{"formula": "Fe4Nd2Ba2O11", "sg": "Cmmm, no. 65", "xc": "r²SCAN", "Neel temperature without 4f moments [K]": 738, "mean field temperature without 4f moments [K]": 1070, "Curie Weiss temperature without 4f moments [K]": -1050, "magnon bandwidth [meV]": 138, "fastest magnon speed [km/s]": 47}
{"formula": "CsSmMnSe3", "sg": "Cmcm", "xc": "r²SCAN", "Neel temperature without 4f moments [K]": 90, "mean field temperature without 4f moments [K]": 203, "Curie Weiss temperature without 4f moments [K]": -258, "magnon bandwidth [meV]": 25, "fastest magnon speed [km/s]": 16}